First-principles data

With HSE06 fit to orders, Monte Carlo, we obtain for Rb2AgFeCl6 (I4/m) (transition: Néel) a T_N from exchange constants fitted to HSE06 energies of spin configurations of 22 K.